DFT-r2SCAN gives Y2Si4CN6 in P63, #173 a unit cell volume (Z = 2) of 305.8 Å³.
DFT-r2SCAN gives YZrAs in P4/nmm, #129 a unit-cell volume of 134.3 Å³, a number of atoms in the cell of 6 and a volume per atom of 22.39 Å³.
DFT-r2SCAN gives Pt2PdSn in P4/mmm, #123 a cell volume (Z = 1) of 64.72 Å³ and a volume per atom of 16.18 Å³.
DFT-r2SCAN gives PdTa2S6 in C2/m, #12 a unit cell volume of 369.7 Å³, a number of atoms in the cell of 18 and a volume per atom of 20.54 Å³.
DFT-r2SCAN predicts that Ba3FeRuO8 in R3m, #160 has a unit cell volume (hexagonal axes, Z = 3) of 623.8 Å³.
DFT-r2SCAN predicts that Rh3Te4 in Fd-3m, #227 has a volume of the conventional unit cell (Z = 8) of 1324 Å³.
LAK predicts that TiVC2 in R-3m, #166 has a unit cell volume (hexagonal axes) of 116.2 Å³ and a number of formula units Z of 3.
PET-OMAD-S (machine-learned potential) gives GeSi6C7 in I-4m2, #119 a unit-cell volume of 295.6 Å³, a number of formula units Z of 2 and a volume per atom of 10.56 Å³.
DFT-r2SCAN predicts that Pb2Cm2O7 in Fd-3m has a unit cell volume (88 atoms) of 1279 Å³.
DFT-PBEsol gives CuRhO2 in R-3m, #166 a cell volume (hexagonal axes) of 119.6 Å³ and a number of atoms in the cell of 12.
DFT-HSE06 gives GeS2 in I-42d, #122 a unit cell volume (Z = 24) of 6139 Å³.
r²SCAN+D4 predicts that Li2WO2(OH)4 in C2/m has a volume of the unit cell (Z = 2) of 217.1 Å³.
PET-OMat-S (machine-learned potential) predicts that CaHfNi4Si4 in C2/m, #12 has a unit cell volume of 287.1 Å³ and a number of atoms in the cell of 20.
optB86b-vdW gives MgY2 in I4/mmm, #139 a volume of the conventional unit cell (6 atoms) of 170.1 Å³.
r²SCAN+rVV10 gives InPoI in P21/c, #14 a volume of the unit cell (12 atoms) of 480.4 Å³ and a volume per atom of 40.03 Å³.
r²SCAN+rVV10 gives Tl2Cu2O3 in C2/m, #12 a unit cell volume (14 atoms) of 230.7 Å³ and a volume per atom of 16.48 Å³.
DFT-PBEsol gives TaVIr6 in P-6m2 a unit cell volume of 113.3 Å³, a number of atoms in the cell of 8 and a volume per atom of 14.17 Å³.
PET-MAD-S 1.6 (machine-learned potential) gives W2VSi2C5 in P3m1, #156 a volume of the unit cell of 114.3 Å³, a number of formula units Z of 1 and a volume per atom of 11.43 Å³.
DFT (LDA) gives LaInO3 in R-3c, #167 a unit-cell volume (hexagonal axes) of 405.5 Å³, a number of formula units Z of 6 and a volume per atom of 13.52 Å³.
DFT-PBEsol gives GeTe2 in I-42d, #122 a cell volume V (12 atoms) of 382.3 Å³ and a volume per atom of 31.86 Å³.
MACE-MPA-0 (machine-learned potential) predicts that HfCoGa5 in P4/mmm, #123 has a unit-cell volume of 112.1 Å³ and a number of formula units Z of 1.
r²SCAN+D3(BJ)-ATM predicts that SnGeO4 in I41md, #109 has a unit cell volume (24 atoms) of 256.0 Å³ and a volume per atom of 10.67 Å³.
MACE-MPA-0 (machine-learned potential) gives rutile ZnF2 in P42/mnm, #136 a unit-cell volume of 73.67 Å³ and a number of atoms in the cell of 6.
r²SCANh gives Ba2ZnWO6 in Fm-3m, #225 a unit cell volume (40 atoms) of 533.6 Å³ and a volume per atom of 13.34 Å³.
DFT-r2SCAN predicts that Ni3PdAu2 in C2/m, #12 has a cell volume of 332.9 Å³ and a number of formula units Z of 4.
DFT-PBEsol predicts that BaPt3 in R-3m, #166 has a unit cell volume (hexagonal axes, Z = 3) of 288.3 Å³.
DFT-PBE gives half-Heusler LuPtSb in F-43m, #216 a conventional cell volume of 280.2 Å³ and a number of atoms in the cell of 12.
DFT-r2SCAN predicts that VMo in Pm-3m, #221 has a volume of the unit cell of 28.65 Å³ and a number of atoms in the cell of 2.
DFT (LDA) gives YTaC2 in R-3m, #166 a unit cell volume (hexagonal axes) of 151.7 Å³, a number of formula units Z of 3 and a volume per atom of 12.64 Å³.
DFT-HSE06 predicts that PbAuCl2F in Cmme, #67 has a unit cell volume of 518.2 Å³, a number of atoms in the cell of 20 and a volume per atom of 25.91 Å³.
r²SCAN+rVV10 gives spinel Sn3N4 a volume of the conventional unit cell of 733.0 Å³ and a number of atoms in the cell of 56.
DFT-HSE06 predicts that CsCdSb in P63/mmc has a unit cell volume of 246.8 Å³, a number of formula units Z of 2 and a volume per atom of 41.13 Å³.